Simulation summary

Yb2IrIn8 (P4/mmm) by DFT-r2SCAN => reflectivity (450 nm) 68 %, reflectivity (550 nm) 69 %, reflectivity (633 nm) 68 %, reflectivity (650 nm) 68 %
Sr2Pd4SnSb3 (P-4m2) by DFT-r2SCAN => reflectivity (450 nm) 21 %, reflectivity (550 nm) 54 %, reflectivity (633 nm) 63 %, reflectivity (650 nm) 63 %
Ca4Pd2Au5 (P2/m) by DFT-r2SCAN => reflectivity (450 nm) 48 %, reflectivity (550 nm) 51 %, reflectivity (633 nm) 52 %, reflectivity (650 nm) 53 %
AuAg (Pmma, orthorhombic) by DFT-r2SCAN => reflectivity (450 nm) 46 %, reflectivity (550 nm) 83 %, reflectivity (633 nm) 90 %, reflectivity (650 nm) 90 %
Ag2GaAl3 (P63/mmc) by DFT-r2SCAN => reflectivity (450 nm) 79 %, reflectivity (550 nm) 83 %, reflectivity (633 nm) 84 %, reflectivity (650 nm) 84 %
GaInAg2 (R-3m, rhombohedral) by DFT-r2SCAN => reflectivity (450 nm) 82 %, reflectivity (550 nm) 81 %, reflectivity (633 nm) 81 %, reflectivity (650 nm) 80 %
Cu3Y (Pmmn, orthorhombic) by DFT-r2SCAN => reflectivity (450 nm) 50 %, reflectivity (550 nm) 63 %, reflectivity (633 nm) 71 %, reflectivity (650 nm) 72 %
Zn5Rb2Sb4 (Cmcm, orthorhombic) by r2SCAN+rVV10 => reflectivity (450 nm) 50 %, reflectivity (550 nm) 43 %, reflectivity (633 nm) 44 %, reflectivity (650 nm) 44 %
CuPtCa (Imma, orthorhombic) by DFT-r2SCAN => reflectivity (450 nm) 53 %, reflectivity (550 nm) 53 %, reflectivity (633 nm) 58 %, reflectivity (650 nm) 60 %
Al2Ni8Si (C2/m, monoclinic) by DFT-r2SCAN => reflectivity (450 nm) 53 %, reflectivity (550 nm) 59 %, reflectivity (633 nm) 63 %, reflectivity (650 nm) 63 %
AlNbB4 (Immm, orthorhombic) by DFT-r2SCAN => reflectivity (450 nm) 43 %, reflectivity (550 nm) 46 %, reflectivity (633 nm) 48 %, reflectivity (650 nm) 49 %
Sn2Ag4Y3Si2 (Immm, orthorhombic) by DFT-r2SCAN => reflectivity (450 nm) 49 %, reflectivity (550 nm) 50 %, reflectivity (633 nm) 50 %, reflectivity (650 nm) 51 %
InAg2Ho (Fm-3m, cubic) by DFT-r2SCAN => reflectivity (450 nm) 51 %, reflectivity (550 nm) 61 %, reflectivity (633 nm) 56 %, reflectivity (650 nm) 55 %
Bi2PtMg6 (P-62m, hexagonal) by DFT-r2SCAN => reflectivity (450 nm) 55 %, reflectivity (550 nm) 57 %, reflectivity (633 nm) 53 %, reflectivity (650 nm) 52 %
GaIn5Mg8 (I-4, tetragonal) by DFT-r2SCAN => reflectivity (450 nm) 83 %, reflectivity (550 nm) 83 %, reflectivity (633 nm) 83 %, reflectivity (650 nm) 83 %
ZrPo (P63/mmc, hexagonal) by DFT-r2SCAN => reflectivity (450 nm) 44 %, reflectivity (550 nm) 52 %, reflectivity (633 nm) 52 %, reflectivity (650 nm) 52 %
KIrCl6 (F-43m) by r2SCAN+rVV10 => reflectivity (450 nm) 10 %, reflectivity (550 nm) 5 %, reflectivity (633 nm) 5 %, reflectivity (650 nm) 5 %
Bi10Se3 (R-3m) by r2SCAN+rVV10 => reflectivity (450 nm) 69 %, reflectivity (550 nm) 65 %, reflectivity (633 nm) 60 %, reflectivity (650 nm) 60 %
Ga2Zn2YLa (P3m1, trigonal) by DFT-r2SCAN => reflectivity (450 nm) 49 %, reflectivity (550 nm) 52 %, reflectivity (633 nm) 56 %, reflectivity (650 nm) 57 %
In3Ir2NiY3 (P-62m, hexagonal) by DFT-r2SCAN => reflectivity (450 nm) 51 %, reflectivity (550 nm) 55 %, reflectivity (633 nm) 53 %, reflectivity (650 nm) 54 %
Ga2Pt3PdLa2 (P3m1, trigonal) by DFT-r2SCAN => reflectivity (450 nm) 44 %, reflectivity (550 nm) 41 %, reflectivity (633 nm) 50 %, reflectivity (650 nm) 53 %
In5Mg3 (I4/mmm, tetragonal) by DFT-r2SCAN => reflectivity (450 nm) 87 %, reflectivity (550 nm) 87 %, reflectivity (633 nm) 86 %, reflectivity (650 nm) 86 %
Zn2RhSr2 (C2/m, monoclinic) by DFT-r2SCAN => reflectivity (450 nm) 54 %, reflectivity (550 nm) 58 %, reflectivity (633 nm) 56 %, reflectivity (650 nm) 54 %
Mg4Ag5Ga2 (P2/m) by DFT-r2SCAN => reflectivity (450 nm) 78 %, reflectivity (550 nm) 78 %, reflectivity (633 nm) 76 %, reflectivity (650 nm) 75 %